Formula	Space group	Case	Functional	Remark	Result
marcasite FeTe₂	Pnnm	(010) facet, terminated by Te over Fe	r²SCAN	-	surface energy 0.95 J/m²
stannite CdAg₂GeSe₄	-	F dopant on a Se site, at the defect's most favorable μ limit	r2SCAN+rVV10 with HSE06 band edges	further charges may be stable	formation energy with Fermi level in mid gap 1.08 eV